Computed values

Within DFT-r2SCAN, Tl2CaOsO6 [C2/m] is found to have a magnetic moment per atom of 0.0 μB/atom.
triclinic Co(C6H6O2N4S)2(NO3)2 [P-1] was studied in DFT-r2SCAN (remark: the magnetic order is undecided), where its magnetic moment per atom equals 0.1 μB/atom.
Within DFT-HSE06, orthorhombic Tl4HfTiO6 [Amm2] is found to have a magnetic moment per atom of 0.0 μB/atom.
tetragonal Mg4Hg11CrS16 [I-42m] was studied in r2SCAN+rVV10 (remark: the magnetic order is undecided), where its magnetic moment per atom equals 0.1 μB/atom.